Computed values

amorphous Zr0.51Al0.37La0.12O1.75; r²SCAN+rVV10 (remark: a learned potential made the glass); vibrational entropy at 300 K 2.13 k_B per atom; zero-point energy 74.0 meV/atom
orthorhombic Ca2CdCuO4 (Cmmm); PBEsol+DMFT; electronic heat capacity coefficient γ 1.792 mJ/(mol K²)